First-principles data

DFT (PBEsol) run on CrN in P63/mmc finished: volume of the unit cell = 31.49 Å³, number of atoms in the cell = 4